First-principles data

| crystal | space group | case | functional | K_0 [GPa] | measured |
|---|---|---|---|---|---|
| ZrIrGe | Pnma | - | r2SCAN meta-GGA | 200 | - |
| rock-salt CdS | Fm-3m | - | PET-OMAD-S (machine-learned potential) | 77 | CdS (P63mc): bulk modulus = 64.3 GPa |
| Ta2VNbC2 | P3m1 | - | r2SCAN meta-GGA | 249 | - |
| In3GaSb4 | P-43m | - | PET-OMAD-S (machine-learned potential) | 42 | - |
| NaTl3Cl4 | I-43m | - | r2SCAN+rVV10 | 26 | - |
| AuCu3-type ScIn3 | Pm-3m | - | DFT (PBEsol) | 66 | - |
| VCr2Ge2 | Pbcm | - | r2SCAN meta-GGA | 82 | - |
| YIrTe | F-43m | - | r2SCAN meta-GGA | 115 | - |
| AgMo3 | P4/mmm | - | PET-OMAD-S (machine-learned potential) | 199 | - |
| VMnFeSi | F-43m | - | DFT (PBE) | 255 | - |
| wurtzite InN | P6_3mc | ε_[0001] = +0.5%, uniaxial | DFT (PBEsol) | 134 | InN (wurtzite, P63mc): bulk modulus = 125.5 GPa (fitted with unusually high pressure derivative 12.7, angle-dispersive X-ray diffraction) |
| AgCuAl2 | Pmm2 | - | DFT (PBEsol) | 114 | - |